Q: What does r²SCAN with HSE06 band edges give for a F interstitial (F_i) in beta-AlF3?
A: The zero phonon line (hole capture at charge -1) is 5.78 eV, the relaxation energy (hole capture at charge -1) is 1.29 eV, the mean phonon energy (hole capture at charge -1) is 61 meV, the lower bound on the Huang Rhys factor (hole capture at charge -1) is 21.3, the classical barrier to nonradiative capture (hole capture at charge -1) is 3.90 eV and the emission peak if radiative (hole capture at charge -1) is 4.49 eV.

Task: estimate the r²SCAN with HSE06 band edges result for substitutional Eu on the Ag site (EuAg) in cubic Ag2O (remark: further charges may be stable).
Answer: zero phonon line (electron capture at charge +2) 0.96 eV, relaxation energy (electron capture at charge +2) 0.08 eV, emission peak if radiative (electron capture at charge +2) 0.88 eV and emission width at 300 K (electron capture at charge +2) 0.15 eV

Task: estimate the r²SCAN with HSE06 band edges result for an O interstitial (O_i) in Hg2(AsO4)F (C2/c, #15).
Answer: zero phonon line (electron capture at charge +1) 1.24 eV and relaxation energy (electron capture at charge +1) 1.33 eV

Q: What does r²SCAN with HSE06 band edges give for substitutional Li on the Sr site (LiSr) in BaSr2O3 (Immm, #71) (remark: further charges may be stable)?
A: The zero phonon line (electron capture at charge 0) is 3.41 eV, the relaxation energy (electron capture at charge 0) is 0.79 eV, the mean phonon energy (electron capture at charge 0) is 39 meV, the lower bound on the Huang Rhys factor (electron capture at charge 0) is 20.3, the classical barrier to nonradiative capture (electron capture at charge 0) is 2.18 eV and the emission peak if radiative (electron capture at charge 0) is 2.62 eV.